DFT results

Calculations on LiCoPdF6 (P42nm) with r2SCAN+U yield an energy above the convex hull of 18 meV atom⁻¹ and a crystal density of 4.64 g/cm^3.
Calculations on SrIrCl6 (strontium iridium chloride) (C2/c, no. 15) (temp. 300 K) with r2SCAN+rVV10 yield a median phonon MFP for thermal transport of 14 nm, a median heat-carrier speed of 1.9 km/s and a median lifetime of heat-carrying phonons of 6.6 ps.
Calculations on the Sr-Rh-Zn compound SrRhZn2 (R-3m, no. 166) with r2SCAN yield an atomic volume of 21.7 Å³/atom.
Calculations on the (011) surface of SrZn2 (Imma) (ending in Zn over Zn and Sr) with r2SCAN yield a γ_surf of 0.81 J m-2.
With r2SCAN, we obtain for NiAs-type TiS a frequency of the most intense Raman mode of 282 1/cm.
Calculations on Ba2RhPt3As4 (P-4m2) with r2SCAN yield a bandgap calculated with spin–orbit coupling (SOC) of 0.00 eV.
Calculations on MgBeSnPbP4 (I-4) with mBEEF yield a CBM effective mass of 0.37 m0.
Calculations on the Ti-Ru-Al compound Ti3Ru4Al (I4/mmm, no. 139) with r2SCAN yield a per-atom electron population of the occupied Ti(3d) states of 2.7, a centre of gravity of the occupied Ti 3d states with respect to the Fermi energy of -2.27 eV, a per-atom electron population of the occupied Ru(4d) states of 7.4, a centre of gravity of the occupied Ru 4d states with respect to the Fermi energy of -2.39 eV, a per-atom electron population of the occupied Al(3p) states of 2.2 and a centre of gravity of the occupied Al 3p states with respect to the Fermi energy of -3.25 eV.